r2SCAN predicts that BaCClNS (P2_1/m) (evaluated at temperature T = 300 K) has a lattice thermal conductivity along the a axis within a single 100 nm grain of 1.3 W/mK and an intragrain lattice thermal conductivity along c for a grain size of 100 nm of 0.69 W/mK.